Simulation summary

Q: What does HSE06 give for LaAg5S4 in C2/m?
A: The optical permittivity ε_opt is 7.08, the optical refractive index is 2.66, the refractive index anisotropy (Δn) is 0.123, the sub-bandgap reflectance is 0.206 and the electronic polarizability is 35.5 Å³ per formula unit.

Q: What does r2SCAN give for Na₂LiAlP₂ in No. 64?
A: The optical permittivity ε_opt is 6.07, the ionic permittivity is 5.84, the optical refractive index is 2.46, the refractive index anisotropy (Δn) is 0.251, the sub-bandgap reflectance is 0.178 and the electronic polarizability is 16.9 Å³ per formula unit.

Q: What does r2SCAN give for MgZrWO₆ in No. 102?
A: The optical permittivity ε_opt is 4.86, the ionic permittivity is 34.5, the optical refractive index is 2.20, the refractive index anisotropy (Δn) is 0.072, the sub-bandgap reflectance is 0.141 and the electronic polarizability is 14.0 Å³ per formula unit.

Q: What does r²SCAN and HSE06 give for Cu₃Nb₂O₈ in No. 2?
A: The optical permittivity ε_opt is 4.05, the ionic permittivity is 6.86, the optical refractive index is 2.01, the refractive index anisotropy (Δn) is 0.247, the sub-bandgap reflectance is 0.113 and the electronic polarizability is 20.6 Å³ per formula unit.

Q: What does r²SCAN and r²SCAN+rVV10 give for BaSe₃ in No. 113?
A: The optical permittivity ε_opt is 7.26, the ionic permittivity is 6.04, the optical refractive index is 2.70, the refractive index anisotropy (Δn) is 0.054, the sub-bandgap reflectance is 0.210 and the electronic polarizability is 18.2 Å³ per formula unit.

Task: estimate the HSE06 result for KFe2S3 in Cmcm.
Answer: optical permittivity ε_opt 5.38, optical refractive index 2.32, refractive index anisotropy (Δn) 0.633, sub-bandgap reflectance 0.158 and electronic polarizability 19.6 Å³ per formula unit

Task: estimate the r2SCAN result for Ba₃CaO₄ in No. 38 (remark: has imaginary modes).
Answer: optical permittivity ε_opt 3.78, optical refractive index 1.95, refractive index anisotropy (Δn) 0.022, sub-bandgap reflectance 0.103, electronic polarizability 18.4 Å³ per formula unit and highest polar LO phonon frequency 458 cm-1

Q: What does r2SCAN give for delafossite AgGaO₂ in No. 166?
A: The optical permittivity ε_opt is 5.57, the ionic permittivity is 5.07, the optical refractive index is 2.36, the refractive index anisotropy (Δn) is 0.098, the sub-bandgap reflectance is 0.164 and the electronic polarizability is 6.90 Å³ per formula unit.

Task: estimate the HSE06 result for Tl₃VS₄ in No. 217.
Answer: optical permittivity ε_opt 7.13, optical refractive index 2.67, refractive index anisotropy (Δn) 0.000, sub-bandgap reflectance 0.207 and electronic polarizability 33.8 Å³ per formula unit